Crystal & Symmetry & Case & Theory & Remark & Result \\
\hline
YScP2 & P4/mmm & - & RPA@r2SCAN & - & ScP–YP mixing energy (Fm$\bar{3}$m endmembers as reference) 51.59 meV atom⁻¹ \\
CoIr$_{2}$Sc$_{4}$Zn & #166 & - & DFT (r2SCAN) & - & shear modulus G 58.5 GPa; modulus of elasticity 153 GPa; Poisson's ratio σ 0.31; crystallographic density D$_{x}$ 8.52 g/cm3; bulk modulus (K) 131 GPa; Ranganathan–Ostoja-Starzewski anisotropy index 0.22 \\
6R-TaS2 & R3m & Cr substituting for Ta (site 1 of 2), 1 in 8 & DFT (LDA) & doubtful: it includes the strain energy of another functional's geometry & substitution energy E$_{sub}$ 1.70 eV \\
CeKS$_{4}$Si & #4 & - & r2SCAN+rVV10 & - & elastic stiffness C44 11.2 GPa; elastic stiffness C55 15.3 GPa; elastic stiffness C66 14.8 GPa; elastic stiffness C15 -10.7 GPa; elastic stiffness C25 0.9 GPa; elastic stiffness C35 0.3 GPa \\
ReO3-type O$_{3}$U & - & Cu at an interstitial site & r2SCAN with HSE06 band edges & further charges may be stable; The perfect crystal gains by a distortion that a defect or a carrier set off in another calculation, so it is probably unstable at 0 K, and these numbers are for the undistorted form & (+3/+2) CTL below the CBM 2.22 eV; (+2/+1) CTL above the VBM 2.02 eV; (+2/+1) CTL below the CBM 1.22 eV; (+1/0) CTL above the VBM 2.31 eV; (+1/0) CTL below the CBM 0.93 eV \\
BaCu$_{2}$O$_{2}$ & #141 & - & r2SCAN+rVV10 & - & crystallographic density D$_{x}$ 6.08 g/cm3; decomposition energy (negative if stable) 7 meV atom⁻¹; cohesion energy 4.76 eV per atom \\
B$_{3}$ReU & #194 & - & DFT (r2SCAN) & - & Fermi-level DOS projected onto U 6d orbitals (per eV per U atom) 0.084; Fermi-level DOS projected onto U 5f orbitals (per eV per U atom) 1.77; Fermi-level DOS projected onto Re 5d orbitals (per eV per Re atom) 0.29; Fermi-level DOS projected onto B 2p orbitals (per eV per B atom) 0.051 \\
BMnO$_{4}$Pb & #62 & at 300 K & r2SCAN+U & - & cubic anharmonic force as a percentage of the harmonic force at classical thermal displacements 14; percentage contribution of four-phonon processes to the scattering of heat-carrying phonons 8; coherence contribution to lattice thermal conductivity in percent 13 \\
Nb$_{3}$Te$_{2}$ & #139 & - & DFT (r2SCAN) & - & intrinsic resistivity at 300 K 36.0 μΩ·cm \\
MoO$_{6}$PaPb$_{2}$ & #12 & - & r2SCAN+U & - & size of the spin moment per molybdenum atom with spin-orbit interaction included 1.75 Bohr magnetons \\
HfPd$_{4}$Pt$_{4}$ & #139 & - & DFT (r2SCAN) & - & modulus of the palladium nuclear quadrupole coupling e²Qq/h 42.4 MHz; Pd NQR frequency ν$_{NQR}$ (highest line) 12.0 MHz \\
Ba$_{2}$IrZn & #160 & 193Ir Mössbauer parameters & r2SCAN+rVV10 & - & δ(Ir) relative to metallic Ir 1.47 mm/s \\